Co2Pt7 (Fmmm) by r2SCAN => atomic volume 14.5 Å³/atom
K2NiF4-type ZrBa$_{2}$O$_{4}$, Zr-site Al by r2SCAN with HSE06 band edges (remark: further charges may be stable) => (0/-) thermodynamic transition level above the valence band edge 1.10 eV, (0/-) thermodynamic transition level below the conduction band edge 3.50 eV
amorphous SbTe (atomic ratio Sb:Te = 17:83) by r2SCAN+rVV10 (remark: a learned potential made the glass) => dens. 5.822 g/cm³, Young's modulus E 20.3 GPa, mean coordination number (MCN) 2.49, average bond length d$_{avg}$ 2.892 Å, formation energy E$_{f}$ 0.0739 eV per atom
PdCsO$_{6}$Cl (P312) by r2SCAN => C33 75.67 GPa, C44 12.55 GPa, Poisson's ratio (Hill) 0.310, v$_{L}$ (polycrystal) 4.761 km s⁻¹, transverse sound velocity v$_{t}$ of the polycrystalline aggregate 2.497 km s⁻¹, θ$_{D}$^el 333.8 K